BaZnPH in P3m1, no. 156 was studied in MACE-MPA-0+D3(BJ) (machine-learned potential) (remark: without LO-TO splitting), where its highest-frequency Γ mode without LO–TO splitting equals 1112 cm-1.
RbCuMgS$_2$ in Cmme, no. 67 was studied in PET-OMAD-S (machine-learned potential) (remark: without LO-TO splitting), where its highest-frequency Γ mode without LO–TO splitting equals 404 cm-1.
Within DFT-PBEsol, Ta8AlGaGe2 in P422 (+2.4% biaxial strain in the (001) plane, other dimensions held) (remark: without LO-TO splitting) is found to have a highest-frequency Γ mode without LO–TO splitting of 412 cm-1.
Within DFT-r2SCAN, Mg$_6$GeO$_8$ in Fm$\bar{3}$m, no. 225 (-3% biaxial strain in the (001) plane) (remark: without LO-TO splitting) is found to have a highest-frequency Γ mode without LO–TO splitting of 648 cm-1.
Within HSEsol, Zr4CN in Cmmm (+2% biaxial strain in the (010) plane) (remark: without LO-TO splitting) is found to have a highest-frequency Γ mode without LO–TO splitting of 616 cm-1.
Within SevenNet-0 (machine-learned potential), Ag$_2$HgGeSe$_4$ in Pmn2$_1$, no. 31 (remark: without LO-TO splitting) is found to have a highest-frequency Γ mode without LO–TO splitting of 248 cm-1.
In the lab, Nb2O5 (C2/m) shows a highest zone-centre phonon of 995 cm⁻¹ (N, 298 K). R-niobium pentoxide was studied in DFT-r2SCAN (remark: without LO-TO splitting), where its highest-frequency Γ mode without LO–TO splitting equals 826 cm-1.
Within DFT-PBEsol, Sc4SbTe4 in C2/m (-1% uniaxial strain along [001]) (remark: without LO-TO splitting) is found to have a highest-frequency Γ mode without LO–TO splitting of 234 cm-1.